Task: estimate the PBEsol+D3 result for orthorhombic barium aluminate (BaAl2O4) (space group Ama2, #40).
Answer: unit-cell volume 409.7 Å³, number of atoms in the cell 28 and volume per atom 14.63 Å³

Q: What does r2SCAN give for trigonal Sc3Ti3Fe5Cu3Sn4Sb2 (space group P3m1, #156)?
A: The volume of the unit cell is 344.8 Å³, the number of atoms in the cell is 20 and the volume per atom is 17.24 Å³.